Computed values

formula; symmetry; theory; result
Sr4AuN2; Cmcm; r²SCAN+rVV10; "plasma energy 2.39 eV; RMS Fermi velocity 4.00 ×10⁵ m/s; ρ_0λ product 35.4 ×10⁻¹⁶ Ω m²; lowest plasma frequency ω_p 1.15 eV; maximum plasma frequency 3.53 eV; best-axis ρλ 16.2 ×10⁻¹⁶ Ω m²"
SrCo2Ga2B; P4/mmm; r2SCAN; "plasma energy 3.03 eV; RMS Fermi velocity 4.05 ×10⁵ m/s; ρ_0λ product 23.2 ×10⁻¹⁶ Ω m²; lowest plasma frequency ω_p 1.47 eV; maximum plasma frequency 3.56 eV; best-axis ρλ 17.1 ×10⁻¹⁶ Ω m²"
Eu2RhCuIn4; Amm2; r2SCAN; "plasma energy 3.43 eV; RMS Fermi velocity 4.02 ×10⁵ m/s; ρ_0λ product 18.8 ×10⁻¹⁶ Ω m²; lowest plasma frequency ω_p 3.21 eV; maximum plasma frequency 3.77 eV; best-axis ρλ 15.2 ×10⁻¹⁶ Ω m²"
LaYMg17; R3m; r2SCAN; "plasma energy 3.06 eV; RMS Fermi velocity 4.94 ×10⁵ m/s; ρ_0λ product 27.4 ×10⁻¹⁶ Ω m²; lowest plasma frequency ω_p 2.96 eV; maximum plasma frequency 3.26 eV; best-axis ρλ 24.7 ×10⁻¹⁶ Ω m²"
Au4SnP10; R3m; r2SCAN; "plasma energy 0.98 eV; RMS Fermi velocity 5.31 ×10⁵ m/s; ρ_0λ product 279 ×10⁻¹⁶ Ω m²; lowest plasma frequency ω_p 0.93 eV; maximum plasma frequency 1.00 eV; best-axis ρλ 257 ×10⁻¹⁶ Ω m²"
Y6MnGa2; P-62m; r2SCAN; "plasma energy 2.48 eV; RMS Fermi velocity 3.09 ×10⁵ m/s; ρ_0λ product 27.2 ×10⁻¹⁶ Ω m²; lowest plasma frequency ω_p 1.17 eV; maximum plasma frequency 3.97 eV; best-axis ρλ 11.4 ×10⁻¹⁶ Ω m²"
Y3ScIr8; R3m; r2SCAN; "plasma energy 2.55 eV; RMS Fermi velocity 2.77 ×10⁵ m/s; ρ_0λ product 23.7 ×10⁻¹⁶ Ω m²; lowest plasma frequency ω_p 2.51 eV; maximum plasma frequency 2.58 eV; best-axis ρλ 23.3 ×10⁻¹⁶ Ω m²"
CaLa2Ni; Cmcm; r2SCAN; "plasma energy 2.71 eV; RMS Fermi velocity 3.33 ×10⁵ m/s; ρ_0λ product 23.4 ×10⁻¹⁶ Ω m²; lowest plasma frequency ω_p 2.09 eV; maximum plasma frequency 3.35 eV; best-axis ρλ 15.7 ×10⁻¹⁶ Ω m²"
LaZn4Ga2; Cmmm; r2SCAN; "plasma energy 5.57 eV; RMS Fermi velocity 8.43 ×10⁵ m/s; ρ_0λ product 14.3 ×10⁻¹⁶ Ω m²; lowest plasma frequency ω_p 5.38 eV; maximum plasma frequency 5.85 eV; best-axis ρλ 12.9 ×10⁻¹⁶ Ω m²"
FeGe3; P-1; r2SCAN; "plasma energy 1.32 eV; RMS Fermi velocity 2.12 ×10⁵ m/s; ρ_0λ product 68.1 ×10⁻¹⁶ Ω m²; lowest plasma frequency ω_p 1.18 eV; maximum plasma frequency 1.54 eV; best-axis ρλ 57.3 ×10⁻¹⁶ Ω m²"
Y2AgSe; Cmcm; r2SCAN; "plasma energy 3.09 eV; RMS Fermi velocity 4.21 ×10⁵ m/s; ρ_0λ product 23.2 ×10⁻¹⁶ Ω m²; lowest plasma frequency ω_p 1.91 eV; maximum plasma frequency 3.60 eV; best-axis ρλ 17.5 ×10⁻¹⁶ Ω m²"
CaNi2Zn3; P6/mmm; r2SCAN; "plasma energy 4.55 eV; RMS Fermi velocity 4.76 ×10⁵ m/s; ρ_0λ product 12.5 ×10⁻¹⁶ Ω m²; lowest plasma frequency ω_p 3.59 eV; maximum plasma frequency 6.03 eV; best-axis ρλ 8.24 ×10⁻¹⁶ Ω m²"
Sc2Ni3RhSi4; P-4m2; r2SCAN; "plasma energy 4.56 eV; RMS Fermi velocity 5.35 ×10⁵ m/s; ρ_0λ product 13.1 ×10⁻¹⁶ Ω m²; lowest plasma frequency ω_p 4.12 eV; maximum plasma frequency 4.76 eV; best-axis ρλ 11.7 ×10⁻¹⁶ Ω m²"
La12SnSi6; Im-3; r2SCAN; "plasma energy 0.99 eV; RMS Fermi velocity 1.44 ×10⁵ m/s; ρ_0λ product 83.0 ×10⁻¹⁶ Ω m²"
CaMg2In; F-43m; r2SCAN; "plasma energy 5.50 eV; RMS Fermi velocity 9.97 ×10⁵ m/s; ρ_0λ product 16.2 ×10⁻¹⁶ Ω m²"
Sr3NiFe2O9; P-3m1; r²SCAN+U; "plasma energy 2.36 eV; RMS Fermi velocity 3.13 ×10⁵ m/s; ρ_0λ product 36.8 ×10⁻¹⁶ Ω m²; lowest plasma frequency ω_p 2.23 eV; maximum plasma frequency 2.43 eV; best-axis ρλ 35.3 ×10⁻¹⁶ Ω m²"
ZrPt2Cu2; C2/m; r2SCAN; "plasma energy 4.83 eV; RMS Fermi velocity 5.37 ×10⁵ m/s; ρ_0λ product 12.0 ×10⁻¹⁶ Ω m²; lowest plasma frequency ω_p 3.98 eV; maximum plasma frequency 5.22 eV; best-axis ρλ 10.4 ×10⁻¹⁶ Ω m²"
TlAg2TeBr8; P2/m; r²SCAN+rVV10; "plasma energy 1.81 eV; RMS Fermi velocity 5.05 ×10⁵ m/s; ρ_0λ product 77.6 ×10⁻¹⁶ Ω m²; lowest plasma frequency ω_p 0.17 eV; maximum plasma frequency 3.08 eV; best-axis ρλ 26.8 ×10⁻¹⁶ Ω m²"
TaNbSi2As2; P4mm; r2SCAN; "plasma energy 2.40 eV; RMS Fermi velocity 4.11 ×10⁵ m/s; ρ_0λ product 38.5 ×10⁻¹⁶ Ω m²; lowest plasma frequency ω_p 2.36 eV; maximum plasma frequency 2.48 eV; best-axis ρλ 38.4 ×10⁻¹⁶ Ω m²"
CoZn2Ga; Pmmn; r2SCAN; "plasma energy 3.34 eV; RMS Fermi velocity 3.65 ×10⁵ m/s; ρ_0λ product 17.2 ×10⁻¹⁶ Ω m²; lowest plasma frequency ω_p 2.90 eV; maximum plasma frequency 3.94 eV; best-axis ρλ 12.9 ×10⁻¹⁶ Ω m²"
V2RuSi; Ama2; r2SCAN; "plasma energy 4.44 eV; RMS Fermi velocity 4.24 ×10⁵ m/s; ρ_0λ product 10.8 ×10⁻¹⁶ Ω m²; lowest plasma frequency ω_p 4.35 eV; maximum plasma frequency 4.51 eV; best-axis ρλ 10.1 ×10⁻¹⁶ Ω m²"
Hf5Ga3S; P6_3/mcm; r2SCAN; "plasma energy 2.45 eV; RMS Fermi velocity 2.79 ×10⁵ m/s; ρ_0λ product 25.1 ×10⁻¹⁶ Ω m²; lowest plasma frequency ω_p 2.31 eV; maximum plasma frequency 2.70 eV; best-axis ρλ 20.4 ×10⁻¹⁶ Ω m²"
VCuZn3; C2/m; r2SCAN; "plasma energy 3.22 eV; RMS Fermi velocity 3.76 ×10⁵ m/s; ρ_0λ product 20.5 ×10⁻¹⁶ Ω m²; lowest plasma frequency ω_p 2.66 eV; maximum plasma frequency 3.78 eV; best-axis ρλ 15.8 ×10⁻¹⁶ Ω m²"
Ca3IrN3; P63/m; r2SCAN; "plasma energy 1.58 eV; RMS Fermi velocity 1.85 ×10⁵ m/s; ρ_0λ product 37.3 ×10⁻¹⁶ Ω m²; lowest plasma frequency ω_p 1.13 eV; maximum plasma frequency 2.24 eV; best-axis ρλ 18.9 ×10⁻¹⁶ Ω m²"